Simulation summary

Calculations on Au2Bi (Fd-3m, cubic) (treated as non-magnetic) with r²SCAN yield a density of 15.49 g/cm³, a cohesive energy of 3.02 eV/atom and a states at Fermi level of 0.211 per eV per atom. Measurements on Au2Bi (maldonite, Fd-3m) find a density of 15.46 g/cm³.
With r²SCAN, we obtain for the (100) surface of Hf3TaN (Pm-3m) (ending in Hf2N over HfTa) a work function of 3.32 eV.
With r²SCAN, we obtain for the (10-10) face of HoB2 (P6/mmm, hexagonal) (outermost layer half a plane of Ho, subsurface B) a work function of 2.49 eV.
Calculations on Tl3AsSe4 (Pnma, orthorhombic) with r2SCAN, on the structure from HSEsol, of the electrons alone, at long wavelengths yield a refractive index in r2SCAN of 2.989 and a birefringence in r2SCAN of 0.153.
Calculations on Y2Mn2Co15 (R-3m, rhombohedral) with r²SCAN yield a states at the Fermi level per eV per atom of its element (Y 4d) of 0.33, a states at the Fermi level per eV per atom of its element (Mn 3d) of 0.26 and a states at the Fermi level per eV per atom of its element (Co 3d) of 0.55.
Calculations on YScNb2Si2 (Ima2) with r2SCAN+SOC yield a density of states within about 0.4 eV of the Fermi level of 0.718 states/eV per atom.
With r²SCAN, we obtain for Ca2Ag4InSn3 (P-4m2, tetragonal) a states at Fermi level with spin-orbit coupling of 0.42 per eV per atom.
Calculations on mobile electrons in La3YZr4O14 (R-3m, rhombohedral) with HSE06 + spin-orbit coupling yield a Seebeck coefficient at 300 K (doping 1e+18 per cm³) of -464 μV/K, a Seebeck coefficient at 300 K (doping 1e+19 per cm³) of -270 μV/K, a Seebeck coefficient at 300 K (doping 1e+20 per cm³) of -105 μV/K and a Seebeck coefficient at 300 K (doping 1e+21 per cm³) of -23 μV/K.